formula & space group & system & method & remark & result \\
\hline
Mg2NiSn2 & C2/m & - & r²SCAN & - & G-modulus 14.6 GPa; modulus of elasticity 40.3 GPa; transverse contraction ratio 0.38; theoretical density 5.53 g/cc; bulk modulus B 55.6 GPa; elastic anisotropy (universal index) 6.5 \\
β-Ga0.75Al1.25O3/β-Ga1.5Al0.5O3 (substrate: β-Ga0.75Al1.25O3(−201)) & - & - & a dielectric-dependent hybrid + spin-orbit coupling & this method failed a lab check: barrier for holes & valence band step from β-Ga1.5Al0.5O3 to β-Ga0.75Al1.25O3 -0.255 eV \\
Ba2InAuAs2 & P-6m2 & - & HSE & - & DOS near EF (about ±0.2 eV) 0.414 states/eV per atom \\
Cu(IO3)2·2H2O & P2_1/c & - & r2SCAN+rVV10 & - & magnetization M 0.00 μB/atom \\
K8As2Se & Immm & - & r2SCAN+rVV10 & - & principal component of the electric field gradient at the arsenic site -4.05 ×10²¹ V/m²; As quadrupolar asymmetry parameter ηQ 0.03; unsigned quadrupole coupling constant (QCC) of As 30.5 MHz; highest zero-field quadrupole resonance frequency of the As nuclei 15.2 MHz; principal component of the electric field gradient at the selenium site 6.34 ×10²¹ V/m²; Se quadrupolar asymmetry parameter ηQ 0.24 \\
C14H13IN2O3 & P-1 & - & r2SCAN+rVV10 shifted to the HSE06 gap & - & computed offset of the absorption onset above the band gap 0.02 eV; optical absorption edge at 10 μm⁻¹ (direct transitions only) 3.18 eV; coefficient of direct absorption for 589 nm light 0.00 per μm; limiting efficiency of a 0.5-micrometre-thick solar cell based on the direct absorption spectrum 2.8 % \\
Pt2B(10-10) (P6_3/mmc) with a Nb(110) (Im-3m) overlayer & - & - & r2SCAN+rVV10 & - & work of separation W_sep 4.54 J m⁻²; shortest nearest-neighbor distance across the interface 2.31 Å; junction contact potential -0.78 eV \\
LaRuGeO & P4/nmm & - & r2SCAN+rVV10 & - & volume-normalised absorption cross-section of a small spherical particle in water over 400–700 nm 13 μm²/μm³; volume-normalised absorption cross-section of a small spherical particle in water over 700–1350 nm 10 μm²/μm³ \\
HgCd2Se3 & Cc & - & Boltzmann equation in r2SCAN+rVV10 & - & κL anisotropy (max/min) at 300 K from the r²SCAN phonon BTE 1.21; r2SCAN BTE phonon thermal conductivity κph in the direction of poorest heat conduction at 300 K 0.67 W m-1 K-1; r2SCAN BTE mode-averaged phonon linewidth normalized by frequency at 300 K 4.30 %; average lattice thermal conductivity at 300 K from the Boltzmann transport equation with r2SCAN 0.75 W m-1 K-1 \\
TbCl2F & C2/c & holes & r2SCAN + spin-orbit coupling & - & max. power factor/τ (T = 300 K) 21 ×10¹⁰ W/(m K² s); max. power factor/τ (T = 600 K) 36 ×10¹⁰ W/(m K² s); max. power factor/τ (T = 900 K) 45 ×10¹⁰ W/(m K² s) \\
KVCl3 & P6_3/mmc & - & HSE & - & size of the largest magnetic moment inside any vanadium atomic sphere 2.43 μB \\
C5H6ClNO5 & P-1 & - & r2SCAN+rVV10 & - & effective mass of holes at an angle of 3° to [011] 1.4 m₀; m* of holes at 9° from the normal to (100) 10 m₀ \\
Cd2Ir2Al3Sn & Cm & - & PET-MAD-S 1.6 (machine-learned potential) & - & polycrystalline transverse sound velocity 1.990 km s⁻¹; Debye temperature from elastic constants 253.2 K \\
Rb2HgSnTe4 & I-42m & (100) face, terminated by 2 Te over Rb2HgSn, from the bulk band edges & HSE & - & conduction band minimum below the vacuum level 4.41 eV \\
Ag2HgGeS4 & Pc & - & r2SCAN + spin-orbit coupling & The undoped crystal's own electrons and holes change the coefficient by 10 μV/K or more up to 10¹⁹ per cm³ at 900 K, and the second set's often at heavier doping and lower temperature too. Those values hang on the gap, and on giving electrons and holes the same relaxation time. r2SCAN usually makes a gap too narrow. HSE06 gives these bands a gap of 1.54 eV & intrinsic Seebeck coefficient at 600 K -597 μV K⁻¹; intrinsic Seebeck coefficient at 900 K -408 μV K⁻¹ \\
Ta4Hf3NbC4 & P1 & - & r²SCAN & - & enthalpy of formation -0.72 eV atom⁻¹ \\